Simulation summary

lithium dysprosium selenide LiDySe2 (space group R-3m), (0001) face / DFT-r2SCAN (remark: 4f levels left out) / surface ionization energy 4.70 eV
Bi3SbTe6 (space group Cm), two-dimensional (2D) nanosheet, 1L / DFT (LDA) / surface ionization energy 5.27 eV
GaTeI (space group Pmn21), (0 1 0) face / rev-vdW-DF2 / surface ionization energy 5.88 eV
ordered SnS0.5Se1.5 (space group Pc), two-dimensional (2D) nanosheet, number of layers: 2 / r2SCAN+D3(BJ) (remark: doubtful) / surface ionization energy 6.33 eV
Na2Tl2OBr2 (space group I4/mmm), (0 0 1) face / rev-vdW-DF2 / surface ionization energy 5.48 eV
Ca3S2Se (space group P-6m2), (11-20) face, d_slab = 4.0 Å / r2SCAN+rVV10 / surface ionization energy 5.49 eV
ordered CdS0.25Se0.75 (space group Cm), (0 1 0) face, d_slab = 4.3 Å / DFT-PBE / surface ionization energy 5.95 eV
GeSb2Se2Te2 (space group R-3m), (10-11) face, d_slab = 10.6 Å / DFT-r2SCAN / surface ionization energy 4.60 eV
RbBr, (001) film, about 10 Å thick, with Cs for the outermost Rb / vdW-DF-C09 / ionization energy 5.14 eV
lithium bismuth chloride LiBiCl4 (space group C2/m), two-dimensional (2D) nanosheet, number of layers: 2 / r2SCAN+D3(BJ) / surface ionization energy 7.75 eV
brookite titanium dioxide (space group Pbca), (0 1 0) face, d_slab = 13.9 Å / DFT-PBE / surface ionization energy 7.74 eV; vs experimental value: TiO2 (anatase, I41/amd): surface ionisation energy 7.3 eV (valence band maximum relative to vacuum)
Ga2NAs (space group R3m), (11-20) face, d_slab = 7.2 Å / DFT-PBEsol / surface ionization energy 4.92 eV